DFT results

When La₄Ni₃FeO₁₂ (lanthanum nickel iron oxide) in #2 is calculated with HSE, the calculated spin-resolved band gap (one channel) is 3.79 eV.

We ran GGA-PBEsol on Si2Ge3C in Imm2 (+2.25% shear strain between [010] and [100]) and found that its lowest Γ-point phonon frequency excluding acoustic modes (imaginary reported as negative) is 88.98 cm^-1.

When Mn3CdO4 in Pmmm is calculated with MVS (remark: not the ground state), the calculated band gap Eg is 0.00 eV.

When Mg₁₈Cd₅SnTe₂₄ (magnesium cadmium tin telluride) in #3 is calculated with HSEsol, the calculated band gap with SOC is 1.56 eV, the density is 4.30 g/cc and the signed distance to the hull of all other phases (positive above) is 24 meV atom⁻¹.

When the (001) facet of Cu₆GaGe (copper gallium germanide) in #25 (slab: large) is calculated with RPBE, the H adsorption energy (RPBE) is -0.10 eV, the E_ads of CH₃ (RPBE) is 0.97 eV and the RPBE adsorption energy of H relative to that of CH₃ is -1.07 eV.

We ran DD-RSH-CAM on the Va_{F} defect in ZnPdF₆ (zinc palladium fluoride) in #148 and found that its (0/+) defect level above the top of the valence band is 2.66 eV, its (0/+) defect level below the bottom of the conduction band is 4.06 eV, its (−/0) defect level above the top of the valence band is 6.66 eV and its (−/0) defect level below the bottom of the conduction band is 0.05 eV.

We ran PET-OMAD-S (machine-learned potential) on Mg₂CuGaSe₄ (magnesium copper gallium selenide) in #121 and found that its single-crystal elastic constant C44 is 24.88 GPa, its Poisson's ratio νH in the Hill approximation is 0.340, its vL (polycrystal) is 4.307 km/s, its isotropic aggregate VS is 2.121 km/s and its θD from elastic constants is 246.7 K.

When F on O's site in BaWO4 in P21/c (site 4e at 0.14 0.75 0.71) is calculated with r²SCAN with HSE06 band edges (remark: further charges may be stable), the zero-phonon line (ZPL) for hole capture at q = 0 is 3.82 eV, the dFC (hole capture, initial charge state 0) is 0.99 eV, the mean phonon energy Eph for capture of a hole by the 0 charge state is 72 meV, the lower-bound estimate of the Huang–Rhys parameter S for hole trapping in charge state 0 is 13.7, the classical hole capture barrier (q = 0) is 2.02 eV and the luminescence peak if a centre of charge 0 captures a hole radiatively is 2.83 eV.

We ran r²SCAN on intermetallic TiMnSn in #194 and found that its Ti-site μ_spin magnitude (incl. SOC) is 1.29 μ_B, its Mn-site μ_spin magnitude (incl. SOC) is 3.58 μ_B and its net spin magnetisation including spin-orbit coupling is 2.02 μB per formula unit.

We ran r²SCAN shifted to the HSE06 gap on La₂BiO₅ (lanthanum bismuth oxide) in #5 and found that its calculated energy difference ΔE (absorption onset minus band gap) is 0.56 eV, its lowest photon energy with direct absorption coefficient α_dir ≥ 10 μm⁻¹ is 2.89 eV, its α_direct at λ = 589 nm is 0.00 per μm and its theoretical maximum power conversion efficiency of a 0.5 μm thick solar cell from direct absorption is 8.6 %.

When intermetallic TiVAg in #139 is calculated with r²SCAN, the calculated band gap Eg is 0.00 eV.

We ran r²SCAN on intermetallic Ag₆Au₅In in #71 and found that its density of states at the Fermi level with spin-orbit coupling is 0.27 per eV per atom.

When hole-type charge carriers in BaCaAl₄O₈ (barium calcium aluminum oxide) in #44 is calculated with HSE06+SOC (remark: The holes are so heavy that they may hop rather than move in bands, which the calculation assumes), the maximum power factor divided by relaxation time at 300 K is 12 ×10¹⁰ W/(m K² s), the maximum power factor divided by relaxation time at 600 K is 17 ×10¹⁰ W/(m K² s) and the maximum power factor divided by relaxation time at 900 K is 19 ×10¹⁰ W/(m K² s).

When Zr₄N₅ (zirconium nitride) in #12 is calculated with r²SCAN+SOC, the mean density of states in a window of roughly ±0.2 eV centred on EF is 0.211 states/eV per atom.

We ran r²SCAN on intermetallic Cu₆ZnGa in #187 and found that its single-crystal elastic constant C11 is 224 GPa, its single-crystal elastic constant C12 is 135 GPa, its single-crystal elastic constant C13 is 91.6 GPa, its single-crystal elastic constant C33 is 267 GPa and its single-crystal elastic constant C44 is 44.1 GPa.

When monoclinic hafnium molybdate in #15 is calculated with r²SCANh, the total (electronic + ionic) dielectric constant is 12.3.

We ran r²SCAN with HSE06 band edges on W on Nb's site in wolframite-type ScNbO4 in P2/c and found that its unpaired electron count at charge +1 is 0.00, its unpaired electron count at charge 0 is 1, its unpaired electron count at charge -1 is 0.00, its unpaired electron count at charge -2 is 1 and its unpaired electron count at charge -3 is 0.00.

When Sr₂Mn₃O₈ (strontium manganese oxide) in #12 is calculated with r²SCAN+U, the B/G ratio is 2.46, the speed of longitudinal sound waves is 6.57 km/s, the shear-wave speed cs is 3.37 km/s, the vm is 3.78 km/s, the TD is 485 K and the κL,min is 1.4 W m⁻¹ K⁻¹.

We ran rVV10 on SnSiSSe₃ in #156 and found that its lowest Γ-point phonon frequency excluding acoustic modes (imaginary reported as negative) is 26.67 cm^-1.

When the O_{C} defect (site 3 of 7) in V₂Ta₃Nb₂C₇ (vanadium tantalum niobium carbide) in #160 (14.3% O substitution) is calculated with HSE12s, the mean density of states in a window of roughly ±0.4 eV centred on EF is 0.373 states/eV per atom.

When amorphous Zr48Al31Hf21 oxynitride with 29% N is calculated with r²SCAN+rVV10 (remark: a learned potential made the glass), the harmonic heat capacity at 100 K is 0.152 kJ/(kg K), the harmonic heat capacity at 150 K is 0.242 kJ/(kg K), the harmonic heat capacity at 200 K is 0.315 kJ/(kg K), the harmonic heat capacity at 250 K is 0.371 kJ/(kg K), the harmonic heat capacity at 300 K is 0.413 kJ/(kg K) and the harmonic heat capacity at 400 K is 0.468 kJ/(kg K).

We ran r²SCAN on intermetallic Pd₃Au₂Cd in #129 and found that its formation enthalpy is -0.27 eV per atom.

When intermetallic Sr₆Mg₅In in #65 is calculated with r²SCAN, the modulus of rigidity is 14.2 GPa, the Young modulus is 35.0 GPa, the negative ratio of transverse to axial strain is 0.24, the density is 2.92 g/cc, the bulk modulus is 22.2 GPa and the elastic anisotropy (universal index) is 2.2.

When RbAgHfTeSeS in #11 is calculated with r²SCAN+rVV10, the density of states at the Fermi level with spin-orbit coupling is 0.06 per eV per atom.

We ran HSE on vanadium tetraphosphide in #15 ((100) in-plane biaxial strain of -1.6%) and found that its lowest Γ-point phonon frequency excluding acoustic modes (imaginary reported as negative) is 118.0 cm^-1.

When CuAlSSe in #7 (P1 configuration, 50% heteroatomic pairs) is calculated with GGA-PBEsol (remark: doubtful: it relaxed to a cell whose proportions differ from the given one's by over 8%), the electron effective mass is 0.16 mₑ.

When intermetallic NbAgCo₄ in #216 is calculated with BEEF-vdW (remark: doubtful), the formation enthalpy is 0.05 eV per atom.

We ran r²SCAN on intermetallic Sc₄Pt₃Zn(0001) in #166 (a half-occupied layer of Zn termination above Sc) and found that its surface formation energy is 1.45 J m-2.

When electrons in CuNbO3 in P21/c is calculated with r²SCAN+SOC (remark: The undoped crystal's own electrons and holes change the coefficient by 10 μV/K or more up to 10¹⁸ per cm³ at 600 K and up to 10¹⁹ at 900 K, and the second set's often at heavier doping and lower temperature too. Those values hang on the gap, and on giving electrons and holes the same relaxation time. r2SCAN usually makes a gap too narrow. HSE06 gives these bands a gap of 1.80 eV), the peak thermoelectric power factor per relaxation time at 300 K for a thermopower magnitude of 100 μV/K or more is 13 ×10¹⁰ W/(m K² s).

When Fm-3m Rh(111) on P-3m1 CaZn2As2(0001) is calculated with r²SCAN+rVV10 (remark: this method failed a lab check: work of separation), the ideal work of separation (W_sep) is 2.29 J m-2.

We ran r²SCAN on TmLuCu₂O₂Se₂ in #99 (remark: 4f levels left out) and found that its energy above the ground-state hull is 31 meV atom⁻¹ and its density is 8.69 g/cc.

When VTc(111) (Pm3̄m)/lutetium niobate (010) (C2/c) is calculated with r²SCAN+rVV10 (remark: this method failed a lab check: work of separation), the ideal work of separation (W_sep) is 1.67 J m-2.